Computed values

intermetallic Ti5Ta (Cm) by DFT-r2SCAN -> ħω_p 2.37 eV, root-mean-square Fermi velocity 1.92 ×10⁵ m/s, bulk resistivity × electron mean free path 18.3 ×10⁻¹⁶ Ω m², smallest intraband plasma frequency 2.08 eV, ωp,max 2.58 eV, figure of merit ρλ along the optimal transport axis 16.1 ×10⁻¹⁶ Ω m²
Ru5Al4Sn (P4/mmm) by DFT-r2SCAN -> ħω_p 6.62 eV, root-mean-square Fermi velocity 5.90 ×10⁵ m/s, bulk resistivity × electron mean free path 7.93 ×10⁻¹⁶ Ω m², smallest intraband plasma frequency 6.08 eV, ωp,max 6.87 eV, figure of merit ρλ along the optimal transport axis 7.05 ×10⁻¹⁶ Ω m²
lanthanum ruthenium iridium boride (LaRu2IrB2) (Cmmm) by DFT-r2SCAN -> ħω_p 4.39 eV, root-mean-square Fermi velocity 4.38 ×10⁵ m/s, bulk resistivity × electron mean free path 12.7 ×10⁻¹⁶ Ω m², smallest intraband plasma frequency 3.64 eV, ωp,max 5.59 eV, figure of merit ρλ along the optimal transport axis 8.37 ×10⁻¹⁶ Ω m²
Pt2InS3 (P-3m1) by DFT-r2SCAN -> ħω_p 2.51 eV, root-mean-square Fermi velocity 4.21 ×10⁵ m/s, bulk resistivity × electron mean free path 37.0 ×10⁻¹⁶ Ω m², smallest intraband plasma frequency 2.31 eV, ωp,max 2.60 eV, figure of merit ρλ along the optimal transport axis 34.7 ×10⁻¹⁶ Ω m²
intermetallic CaLa2YFe (P4/mmm) by DFT-r2SCAN -> ħω_p 2.05 eV, root-mean-square Fermi velocity 2.49 ×10⁵ m/s, bulk resistivity × electron mean free path 31.8 ×10⁻¹⁶ Ω m², smallest intraband plasma frequency 1.74 eV, ωp,max 2.56 eV, figure of merit ρλ along the optimal transport axis 21.2 ×10⁻¹⁶ Ω m²
CsH2Te (Cmcm) by r²SCAN+rVV10 -> ħω_p 2.80 eV, root-mean-square Fermi velocity 10.3 ×10⁵ m/s, bulk resistivity × electron mean free path 71.7 ×10⁻¹⁶ Ω m², smallest intraband plasma frequency 0.04 eV, ωp,max 4.84 eV, figure of merit ρλ along the optimal transport axis 23.9 ×10⁻¹⁶ Ω m²
InGa14Sn (Amm2) by DFT-r2SCAN -> ħω_p 7.19 eV, root-mean-square Fermi velocity 10.5 ×10⁵ m/s, bulk resistivity × electron mean free path 10.8 ×10⁻¹⁶ Ω m², smallest intraband plasma frequency 6.02 eV, ωp,max 9.03 eV, figure of merit ρλ along the optimal transport axis 7.36 ×10⁻¹⁶ Ω m²
aluminum sulfide (Al5S8) (F-43m) by DFT-r2SCAN -> ħω_p 1.49 eV, root-mean-square Fermi velocity 2.11 ×10⁵ m/s, bulk resistivity × electron mean free path 51.3 ×10⁻¹⁶ Ω m², transport spin polarization -97 %
LiEu2Ge3 (Pnnm) by DFT-r2SCAN -> ħω_p 1.48 eV, root-mean-square Fermi velocity 1.86 ×10⁵ m/s, bulk resistivity × electron mean free path 46.0 ×10⁻¹⁶ Ω m², smallest intraband plasma frequency 0.30 eV, ωp,max 2.32 eV, figure of merit ρλ along the optimal transport axis 19.2 ×10⁻¹⁶ Ω m²
yttrium tin phosphide (Y8Sn5P) (I-4) by DFT-r2SCAN -> ħω_p 1.33 eV, root-mean-square Fermi velocity 1.74 ×10⁵ m/s, bulk resistivity × electron mean free path 52.0 ×10⁻¹⁶ Ω m², smallest intraband plasma frequency 1.21 eV, ωp,max 1.39 eV, figure of merit ρλ along the optimal transport axis 47.7 ×10⁻¹⁶ Ω m²
zirconium nickel rhodium silicide (ZrNiRhSi2) (I-4m2) by DFT-r2SCAN -> ħω_p 4.23 eV, root-mean-square Fermi velocity 4.54 ×10⁵ m/s, bulk resistivity × electron mean free path 14.4 ×10⁻¹⁶ Ω m², smallest intraband plasma frequency 3.35 eV, ωp,max 5.59 eV, figure of merit ρλ along the optimal transport axis 9.14 ×10⁻¹⁶ Ω m²
Hf5ZnBi3 (P63/mcm) by DFT-r2SCAN -> ħω_p 2.55 eV, root-mean-square Fermi velocity 3.88 ×10⁵ m/s, bulk resistivity × electron mean free path 31.6 ×10⁻¹⁶ Ω m², smallest intraband plasma frequency 2.38 eV, ωp,max 2.86 eV, figure of merit ρλ along the optimal transport axis 26.4 ×10⁻¹⁶ Ω m²
intermetallic LaCo2Ga3 (Cmcm) by DFT-r2SCAN -> ħω_p 1.63 eV, root-mean-square Fermi velocity 2.38 ×10⁵ m/s, bulk resistivity × electron mean free path 47.9 ×10⁻¹⁶ Ω m², smallest intraband plasma frequency 1.55 eV, ωp,max 1.73 eV, figure of merit ρλ along the optimal transport axis 42.8 ×10⁻¹⁶ Ω m²
intermetallic Y5AuGa4 (P4/mmm) by DFT-r2SCAN -> ħω_p 3.26 eV, root-mean-square Fermi velocity 4.68 ×10⁵ m/s, bulk resistivity × electron mean free path 24.2 ×10⁻¹⁶ Ω m², smallest intraband plasma frequency 2.15 eV, ωp,max 3.69 eV, figure of merit ρλ along the optimal transport axis 18.8 ×10⁻¹⁶ Ω m²
Al3CuHfRh2Zr2 (Amm2) by DFT-r2SCAN -> ħω_p 3.38 eV, root-mean-square Fermi velocity 5.17 ×10⁵ m/s, bulk resistivity × electron mean free path 25.1 ×10⁻¹⁶ Ω m², smallest intraband plasma frequency 1.67 eV, ωp,max 5.34 eV, figure of merit ρλ along the optimal transport axis 10.9 ×10⁻¹⁶ Ω m²
intermetallic La5CoRh (P21/m) by DFT-r2SCAN -> ħω_p 1.84 eV, root-mean-square Fermi velocity 2.19 ×10⁵ m/s, bulk resistivity × electron mean free path 34.6 ×10⁻¹⁶ Ω m², smallest intraband plasma frequency 1.33 eV, ωp,max 2.40 eV, figure of merit ρλ along the optimal transport axis 22.1 ×10⁻¹⁶ Ω m²
tantalum tungsten ruthenium boride (Ta2WRu5B2) (P4/mbm) by DFT-r2SCAN -> ħω_p 3.53 eV, root-mean-square Fermi velocity 5.24 ×10⁵ m/s, bulk resistivity × electron mean free path 21.1 ×10⁻¹⁶ Ω m², smallest intraband plasma frequency 0.79 eV, ωp,max 6.01 eV, figure of merit ρλ along the optimal transport axis 7.30 ×10⁻¹⁶ Ω m²
barium platinum germanide (BaPtGe) (Pnma) by DFT-r2SCAN -> ħω_p 1.14 eV, root-mean-square Fermi velocity 2.59 ×10⁵ m/s, bulk resistivity × electron mean free path 106 ×10⁻¹⁶ Ω m², smallest intraband plasma frequency 0.74 eV, ωp,max 1.50 eV, figure of merit ρλ along the optimal transport axis 67.8 ×10⁻¹⁶ Ω m²
intermetallic Mg2Ag3Sn2 (Immm) by DFT-r2SCAN -> ħω_p 6.52 eV, root-mean-square Fermi velocity 10.8 ×10⁵ m/s, bulk resistivity × electron mean free path 12.9 ×10⁻¹⁶ Ω m², smallest intraband plasma frequency 6.35 eV, ωp,max 6.67 eV, figure of merit ρλ along the optimal transport axis 12.6 ×10⁻¹⁶ Ω m²
Sc6RhSn2 (P-62m) by DFT-r2SCAN -> ħω_p 2.80 eV, root-mean-square Fermi velocity 3.23 ×10⁵ m/s, bulk resistivity × electron mean free path 22.8 ×10⁻¹⁶ Ω m², smallest intraband plasma frequency 1.47 eV, ωp,max 4.37 eV, figure of merit ρλ along the optimal transport axis 9.98 ×10⁻¹⁶ Ω m²
SrPt4Tl (F-43m) by DFT-r2SCAN -> ħω_p 3.80 eV, root-mean-square Fermi velocity 6.05 ×10⁵ m/s, bulk resistivity × electron mean free path 21.0 ×10⁻¹⁶ Ω m²
AgSeTe2 (I4/mmm) by r²SCAN+rVV10 -> ħω_p 6.82 eV, root-mean-square Fermi velocity 10.9 ×10⁵ m/s, bulk resistivity × electron mean free path 12.8 ×10⁻¹⁶ Ω m², smallest intraband plasma frequency 6.43 eV, ωp,max 7.01 eV, figure of merit ρλ along the optimal transport axis 11.7 ×10⁻¹⁶ Ω m²
intermetallic Sc3NiRh2Sn3 (P-62m) by DFT-r2SCAN -> ħω_p 3.15 eV, root-mean-square Fermi velocity 4.97 ×10⁵ m/s, bulk resistivity × electron mean free path 26.3 ×10⁻¹⁶ Ω m², smallest intraband plasma frequency 2.08 eV, ωp,max 4.59 eV, figure of merit ρλ along the optimal transport axis 14.2 ×10⁻¹⁶ Ω m²
La2Ni4Al5 (Fmmm) by DFT-r2SCAN -> ħω_p 3.35 eV, root-mean-square Fermi velocity 4.04 ×10⁵ m/s, bulk resistivity × electron mean free path 18.7 ×10⁻¹⁶ Ω m², smallest intraband plasma frequency 2.91 eV, ωp,max 3.69 eV, figure of merit ρλ along the optimal transport axis 16.5 ×10⁻¹⁶ Ω m²
BaSr3Nb4O12 (P4/mmm) by DFT-r2SCAN -> ħω_p 4.76 eV, root-mean-square Fermi velocity 6.94 ×10⁵ m/s, bulk resistivity × electron mean free path 15.0 ×10⁻¹⁶ Ω m², smallest intraband plasma frequency 4.75 eV, ωp,max 4.78 eV, figure of merit ρλ along the optimal transport axis 15.0 ×10⁻¹⁶ Ω m²
zirconium niobium arsenide (ZrNbAs) (I4/mmm) by DFT-r2SCAN -> ħω_p 4.21 eV, root-mean-square Fermi velocity 5.05 ×10⁵ m/s, bulk resistivity × electron mean free path 14.7 ×10⁻¹⁶ Ω m², smallest intraband plasma frequency 3.58 eV, ωp,max 4.49 eV, figure of merit ρλ along the optimal transport axis 13.4 ×10⁻¹⁶ Ω m²
rhodium tin boride (Rh6Sn5B2) (P-62m) by DFT-r2SCAN -> ħω_p 3.36 eV, root-mean-square Fermi velocity 5.26 ×10⁵ m/s, bulk resistivity × electron mean free path 24.5 ×10⁻¹⁶ Ω m², smallest intraband plasma frequency 3.25 eV, ωp,max 3.57 eV, figure of merit ρλ along the optimal transport axis 23.5 ×10⁻¹⁶ Ω m²
intermetallic Hf2PdZn (P4/mmm) by DFT-r2SCAN -> ħω_p 4.43 eV, root-mean-square Fermi velocity 4.18 ×10⁵ m/s, bulk resistivity × electron mean free path 11.1 ×10⁻¹⁶ Ω m², smallest intraband plasma frequency 4.32 eV, ωp,max 4.63 eV, figure of merit ρλ along the optimal transport axis 10.0 ×10⁻¹⁶ Ω m²
manganese phosphide (Mn4P3) (C2/m) by DFT-r2SCAN -> ħω_p 2.13 eV, root-mean-square Fermi velocity 2.39 ×10⁵ m/s, bulk resistivity × electron mean free path 27.7 ×10⁻¹⁶ Ω m², smallest intraband plasma frequency 1.67 eV, ωp,max 2.44 eV, figure of merit ρλ along the optimal transport axis 21.6 ×10⁻¹⁶ Ω m²
intermetallic TaNbAu2 (Pmma) by DFT-r2SCAN -> ħω_p 6.06 eV, root-mean-square Fermi velocity 6.12 ×10⁵ m/s, bulk resistivity × electron mean free path 9.04 ×10⁻¹⁶ Ω m², smallest intraband plasma frequency 4.88 eV, ωp,max 6.81 eV, figure of merit ρλ along the optimal transport axis 6.87 ×10⁻¹⁶ Ω m²
Sr2MgAu4Al3 (P-4m2) by DFT-r2SCAN -> ħω_p 4.68 eV, root-mean-square Fermi velocity 5.87 ×10⁵ m/s, bulk resistivity × electron mean free path 14.2 ×10⁻¹⁶ Ω m², smallest intraband plasma frequency 3.83 eV, ωp,max 5.05 eV, figure of merit ρλ along the optimal transport axis 11.9 ×10⁻¹⁶ Ω m²
mercury manganese telluride (HgMnTe2) (R3m) by r²SCAN+rVV10 -> ħω_p 3.47 eV, root-mean-square Fermi velocity 5.57 ×10⁵ m/s, bulk resistivity × electron mean free path 24.4 ×10⁻¹⁶ Ω m², smallest intraband plasma frequency 3.33 eV, ωp,max 3.54 eV, figure of merit ρλ along the optimal transport axis 23.4 ×10⁻¹⁶ Ω m²